Simulation summary

compound  symmetry  method  result
tetragonal PbZnO2  P4mm  r2SCAN  density of states effective mass of holes mdh 2.94 m₀; vertical energy spacing from the valence band edge to the next band below 1.18 eV; smallest separation ΔE_min to the next band for near-edge hole states 1.07 eV
ZrICl  C2/m  r2SCAN  density of states effective mass of holes mdh 1.99 m₀; vertical energy spacing from the valence band edge to the next band below 0.42 eV; smallest separation ΔE_min to the next band for near-edge hole states 0.20 eV; electron vs. hole anisotropy contrast 23.2; max(⟨me*⟩, ⟨mh*⟩) 1.32 m₀
monoclinic Cd5Zr2Se4Cl10  P2  r2SCAN+rVV10  density of states effective mass of holes mdh 1.16 m₀; vertical energy spacing from the valence band edge to the next band below 0.08 eV; smallest separation ΔE_min to the next band for near-edge hole states 0.02 eV; splitting between the spin-up and spin-down valence band maxima 0.00 eV